| crystal | symmetry | case | theory | median free path (heat carriers) [nm] | median speed (heat carriers) [km/s] | median lifetime (heat carriers) [ps] |
|---|---|---|---|---|---|---|
| Ca1 Co1 N1 | P4$_2$/mmc, #131 | calculated at 300 K | r²SCAN | 26 | 3.8 | 7.3 |
| hexagonal Gd2O3 | P-3m1 | at 300 K | r²SCAN | 12 | 3.0 | 4.6 |
| K3LiSi4 | Pnma | at 300 K | r²SCAN | 8.4 | 2.1 | 3.3 |
| scheelite strontium tungstate | I4$_1$/a, #88 | calculated at 300 K | r²SCAN | 19 | 2.2 | 8.2 |
| YGeF7 | P21 | at 300 K | r²SCAN | 4.4 | 2.4 | 1.8 |
| Ca1 O5 Te2 | P2$_1$/c, #14 | calculated at 300 K | r²SCAN | 20 | 2.0 | 9.0 |
| In2 P4 Sn1 Zn1 | I-42m, #121 | calculated at 600 K | r²SCAN | 180 | 2.6 | 66 |
| dysprosium vanadate (DyVO$_4$) | I4$_1$/amd, #141 | calculated at 300 K | r²SCAN | 36 | 3.0 | 11 |
| I2 O1 Ta1 | C2/m, #12 | calculated at 600 K | r2SCAN+rVV10 | 16 | 2.8 | 6.7 |
| vanadyl phosphate (VO(PO$_4$)) | P4/n, #85 | calculated at 600 K | r2SCAN+rVV10 | 4.5 | 3.1 | 1.4 |
| O6 Pt1 Te1 Zn1 | P-31c, #163 | calculated at 300 K | r²SCAN | 45 | 2.9 | 15 |
| Na3 O3 S1 V1 | R3c, #161 | calculated at 300 K | r²SCAN | 7.8 | 2.5 | 2.6 |
| Cs1 S8 Sc5 | C2/m, #12 | calculated at 300 K | r²SCAN | 10 | 2.3 | 4.4 |
| Au2 La1 O4 | C2/c, #15 | calculated at 600 K | r²SCAN | 21 | 2.1 | 9.2 |
| Ca9 N2 Sn3 | P-3m1, #164 | calculated at 300 K | r²SCAN | 38 | 2.6 | 13 |
| Cr1 P1 S1 Se3 | C2/m, #12 | calculated at 300 K | r2SCAN+rVV10 | 60 | 2.0 | 27 |
| Al1 Mg2 N4 Ta1 | Pmn2$_1$, #31 | calculated at 300 K | r²SCAN | 380 | 3.6 | 85 |
| O5 Te2 Ti2 Y2 | I4/mmm, #139 | calculated at 600 K | r2SCAN+rVV10 | 13 | 2.5 | 5.0 |
| CaGeO3 | I41/a | at 300 K | r²SCAN | 50 | 3.7 | 11 |
| A15 V$_3$Au | - | calculated at 300 K | r²SCAN | 56 | 2.1 | 27 |
| Bi2 In3 S7 | Cmc2$_1$, #36 | calculated at 300 K | r2SCAN+rVV10 | 11 | 1.4 | 7.9 |
| Ba1 Lu2 S4 | Pnma, #62 | calculated at 300 K | r²SCAN | 49 | 2.2 | 20 |
| TlPO4 | Cmcm | at 600 K | r²SCAN | 4.4 | 2.1 | 2.3 |
| ErCu3O2(SeO3)2Cl | Pmmn | at 300 K | r²SCAN | 2.5 | 1.8 | 1.6 |
| LiMg2ReN4 | Pmn21 | at 600 K | r²SCAN | 28 | 3.1 | 8.9 |
| Ge2 In6 O9 Pt1 | Fm-3m, #225 | calculated at 300 K | r²SCAN | 19 | 2.5 | 5.6 |
| Zn5SeS4 | P3m1 | at 600 K | r²SCAN | 140 | 2.5 | 43 |
| Co1 O6 Ru1 Sr2 | C2/m, #12 | calculated at 300 K | r2SCAN+U | 6.6 | 2.9 | 3.2 |
| Ba2Ru3O10 | C2/m | at 300 K | r²SCAN | 10 | 2.3 | 4.6 |
| As2 La1 P1 | Pm, #6 | calculated at 300 K | r²SCAN | 30 | 2.2 | 13 |
| In7 Pd3 | Im-3m, #229 | calculated at 300 K | r²SCAN | 43 | 1.9 | 21 |
| germanium arsenide (GeAs) | R3m, #160 | calculated at 600 K | r2SCAN+rVV10 | 67 | 2.4 | 25 |